cubic Ti₂YLaO₆ (Fm-3m)
functional: DFT (PBEsol)
cell volume V: 465.9 Å³
number of formula units Z: 4
volume per atom: 11.65 Å³

tetragonal TiNaAs (P4/nmm)
functional: PET-OMat-S (machine-learned potential)
cell volume V: 128.3 Å³
number of atoms in the cell: 6
volume per atom: 21.38 Å³

monoclinic ZnGe₃O₇ (C2)
functional: rigid-ion Morse (force field)
cell volume V: 247.8 Å³
number of formula units Z: 2
volume per atom: 11.26 Å³

cubic CaFrBr₃ (Pm-3m)
functional: HSEsol
cell volume V (Z = 1): 182.0 Å³
volume per atom: 36.41 Å³

tetragonal CoIrSi (P4/nmm)
functional: DFT (PBEsol)
cell volume V: 72.98 Å³
number of atoms in the cell: 6

W3Ta2MoAl2 (Pm)
functional: DFT (r2SCAN)
cell volume V: 127.4 Å³
number of atoms in the cell: 8
volume per atom: 15.93 Å³

tetragonal ScSbS (P4/nmm)
functional: optPBE-vdW
cell volume V: 133.5 Å³
number of atoms in the cell: 6

CSe2 (Pbcn)
functional: rVV10
cell volume V (Z = 4): 342.8 Å³